DFT results

Crystal; Symmetry; System; Functional; Remark; Result; expt.
ZnTe; #216; zinc vacancy diffusion, ion charge: 2, path: the easiest; r²SCAN+rVV10 on a learned potential's paths; -; migration barrier 1.31 eV; -
CuLaS2; #14; V(La) defect; r²SCAN with HSE06 band edges; further charges may be stable; "number of unpaired electrons in the +1 charge state 0.00; number of unpaired electrons in the -1 charge state 0.00; number of unpaired electrons in the -2 charge state 1; number of unpaired electrons in the -3 charge state 0.00"; -
ZnIr3V2; #123; -; r2SCAN; -; V spin moment magnitude (with SOC) 0.81 Bohr magnetons; -
KY3F10-type Yb3KF10; -; for T = 600 K; r2SCAN; -; "lattice thermal conductivity κL 1.7 W m-1 K-1; phonon thermal conductivity of the isotopically pure crystal 1.7 W m-1 K-1; lattice contribution to the thermal conductivity with 100 nm grains 1.5 W m-1 K-1; lattice thermal diffusivity 0.56 mm²/s; heat capacity at constant volume (Cv) 3.03 MJ/(m³ K); anharmonic phonon linewidth as a percentage of phonon frequency (weighted by heat capacity) 8.0"; -
CaLa4Ga5; P4/mmm; -; r2SCAN; -; bulk modulus B 52 GPa; -
Ga3RuY3Si2; #189; -; r2SCAN; -; "λ_dip (reflectance) 540 nm; R_min at the reflectivity dip 45 %"; -
Ga4Ti2Er; #139; -; r2SCAN; -; "phonon cutoff frequency 288 cm-1; first moment of the normalized phonon density of states 161 cm-1; Debye temperature ΘD based on the mean phonon frequency ⟨ω⟩ 310 K; maximum phonon gap 0 cm-1; zero-point vibrational energy (ZPVE) 30.0 meV per atom; cv at 298 K 0.304 J/g·K"; -
Mg6Bi2PN; Fm-3m; holes; HSE06+SOC; -; "maximum PF/τ at room temperature with a Seebeck coefficient of at least 100 μV/K in magnitude 4.7 ×10¹⁰ W/(m K² s); maximum PF/τ at 600 K with a Seebeck coefficient of at least 100 μV/K in magnitude 13 ×10¹⁰ W/(m K² s)"; -
UCo2Ag2S6; #12; -; r2SCAN; -; "Ag 4d orbital occupancy per atom 9.8; DOS-weighted average of E − EF over occupied Ag 4d states -4.24 eV; Co 3d orbital occupancy per atom 7.7; DOS-weighted average of E − EF over occupied Co 3d states -2.18 eV; U 6d orbital occupancy per atom 2.6; U 5f orbital occupancy per atom 2.9"; -
B2CV6; #148; -; r²SCAN-L; doubtful: the cell and its end members may not have kept one structure; mixing enthalpy with respect to P-3m1 CV2 and P-3m1 BV2 3.831 meV per atom; -
Th4PaO10; I4/m; -; r2SCAN; -; "energy above the convex hull 8 meV per atom; cohesive energy 8.02 eV atom⁻¹; calculated density 10.07 g/cm³; heat of formation with spin-orbit effects included -4.112 eV atom⁻¹"; -
AlInP2(100) [zincblende (110)] contacted by CuAl(001); -; -; r²SCAN+rVV10 with HSE06 band edges; this method failed a lab check: a barrier's change between two metals on one substrate; "n-type Schottky barrier height 0.93 eV; p-type Schottky barrier height 1.25 eV"; -
SnPbCa2Si2O10; #2; neutral V(O) defect; B3LYP; -; change in net spin moment caused by a single vacancy 0.00 Bohr magnetons; -
antiperovskite Mn4N; #221; -; r2SCAN; -; bulk modulus B 137 GPa; -
BaMg3Pd2; Cmcm; -; r2SCAN; -; "CIELAB lightness L* 82; CIELAB a* 3; CIE b* 8; chroma C* 9"; -
YMg2Cu2; P21/m; -; r2SCAN; -; "average partial charge on yttrium by Bader partitioning 1.52 e; average partial charge on magnesium by Bader partitioning 1.36 e; average partial charge on copper by Bader partitioning -2.12 e"; -
Ta6Cs8O19; #87; -; r2SCAN; -; "electron effective mass in the ab plane 0.81 m₀; electron effective mass along c 0.74 m₀"; -
D022 Ni3Nb; -; -; r2SCAN; -; "calculated density 9.264 g/cm³; average nearest-neighbour interatomic distance 2.550 angstrom; lattice parameter along the a axis 3.606 angstrom; lattice parameter c 7.417 angstrom; Nb-site bond length averaged over the 12 nearest neighbours 2.574 angstrom"; a = 3.624, c = 7.406 Å (γ'' (body-centred tetragonal))
SnO(001) on PbS(100); -; -; r²SCAN+rVV10 with HSE06 band edges; -; VBM of the film relative to the substrate -0.0471 eV; -
Al5Ru6Fe; #65; -; r2SCAN; -; magnetization M 0.00 Bohr magnetons per atom; -
Al2CaBa2P4; #12; Al(Ca) defect, growth conditions giving the lowest defect formation energy; r²SCAN+rVV10 with HSE06 band edges; -; "charge-state +1 formation energy (EF at the VB maximum) 0.26 eV; charge-state 0 formation energy (EF at the VB maximum) 1.25 eV"; -
NbSr2N3; #15; N(i) defect; r²SCAN with HSE06 band edges; further charges may be stable; emission FWHM at room temperature for hole capture in charge state -1 0.55 eV; -
IrPdRbO6; #149; -; r2SCAN; -; formation energy from the elements -0.76 eV atom⁻¹; -
La2MnZnAs2O2; P-4m2; -; r2SCAN; -; "electron effective mass mn* (density of states) 1.4 m₀; NC (300 K) 4.3e+19 cm⁻³; splitting between the lowest CB and the next like-spin CB 0.11 eV; effective mass (holes) 1.3 m₀; density of states effective mass of holes 3.3 m₀; effective density of states at the valence band edge at room temperature 1.5e+20 cm⁻³"; -